Crystal & Method & Result \\
\hline
cubic ZrO$_2$ (110)/trigonal SiO$_2$ (10$\bar{1}$0) interface & r²SCAN+rVV10 & shortest distance across 1.61 Å \\
Pnma ZrGe(001) on P21/m Bi2In4S9(101) & r²SCAN+rVV10 & shortest distance across 2.25 Å; interface dipole 0.16 eV \\
Cu (100)/PdSe$_2$ (001) interface & r²SCAN+rVV10 & shortest distance across 2.41 Å; interface dipole -0.19 eV \\
hexagonal C (0001)/BaSi$_2$O$_5$ (100) interface & r²SCAN+rVV10 & shortest distance across 3.25 Å; interface dipole 0.0375 eV \\
Hf$_3$Si$_2$ (110)/RbPrSe$_2$ (10$\bar{1}$4) interface & r²SCAN+rVV10 & shortest distance across 2.62 Å; interface dipole 1.52 eV \\
Pt (111)/Ba$_3$W$_2$O$_9$ (01$\bar{1}$2) interface & r²SCAN+rVV10 & shortest distance across 2.08 Å; interface dipole 1.41 eV \\
Fd-3m YPt2(100) on F-43m BeS(100) & r²SCAN+rVV10 & shortest distance across 2.14 Å; interface dipole -0.745 eV \\
NdHg (110)/In$_4$Sn$_3$O$_{12}$ (100) interface & r²SCAN+rVV10 & shortest distance across 2.20 Å; interface dipole -1.02 eV \\
Ta (110)/NbAs (001) interface & r²SCAN+rVV10 & shortest distance across 2.54 Å \\
Si (111)/ZrS$_2$ (0001) interface & r²SCAN+rVV10 & shortest distance across 2.20 Å \\
RuO$_2$ (100)/CdO (100) interface & r²SCAN+rVV10 & shortest distance across 1.93 Å; interface dipole 1.31 eV \\
C2/m Ni3Sn4(100) on Pmc21 AlInN2(010) [wurtzite (10-10)], fit 2 & r²SCAN+rVV10 & shortest distance across 1.86 Å; interface dipole -0.249 eV \\
Si (111)/YOF (01$\bar{1}$2) interface, coincidence cell 2 & r²SCAN+rVV10 & shortest distance across 1.69 Å \\
TaSb$_2$ (20$\bar{1}$)/Zn$_2$SnO$_4$ (010) [spinel (110)] interface & r²SCAN+rVV10 & shortest distance across 1.83 Å; interface dipole 0.686 eV \\
LaZn (110)/Zn$_2$V$_2$O$_7$ (110) interface & r²SCAN+rVV10 & shortest distance across 2.00 Å; interface dipole -2.00 eV \\
Fd-3m SrPd2(100) on R-3m RbLaS2(10-14) & r²SCAN+rVV10 & shortest distance across 2.34 Å; interface dipole 1.26 eV \\
rhombohedral LaAlO$_3$ (01$\bar{1}$2)/cubic C (100) interface & r²SCAN+rVV10 & shortest distance across 1.25 Å \\
Al (100)/orthorhombic perovskite BaTiO$_3$ (100) interface & r²SCAN+rVV10 & shortest distance across 1.87 Å; interface dipole 0.01 eV \\
TiW (100) [bcc (100)]/PbSe (100) interface & r²SCAN+rVV10 & shortest distance across 2.52 Å \\
LuMg (110)/MoO$_3$ (100) interface & r²SCAN+rVV10 & shortest distance across 1.89 Å; interface dipole -2.50 eV \\
NbP (101)/cubic HfO$_2$ (111) interface & r²SCAN+rVV10 & shortest distance across 1.91 Å; interface dipole 0.54 eV \\
FePt (101)/Nb$_2$O$_5$ (100) interface & r²SCAN+rVV10 & shortest distance across 1.91 Å; interface dipole -0.32 eV \\
KHoS$_2$ (10$\bar{1}$4)/trigonal SiO$_2$ (10$\bar{1}$0) interface & r²SCAN+rVV10 & shortest distance across 2.05 Å; interface dipole -2.09 eV \\
Ti$_5$Si$_4$ (001)/Ba$_3$In$_2$O$_6$ (001) interface & r²SCAN+rVV10 & shortest distance across 1.83 Å; interface dipole 1.05 eV \\